{"compound": "VMnFe4", "space_group": "P2/c", "method": "r2SCAN", "unit-cell volume (12 atoms) [Å³]": 147.0}